In3 N9 Zr8 (R-3m, #166) by DFT (r2SCAN) => cell volume V (hexagonal axes, Z = 3) 863.4 Å³
Ba2 La1 O6 Sb1 (R-3, #148) by hybrid DFT (HSE06) => cell volume V (hexagonal axes, Z = 3) 481.2 Å³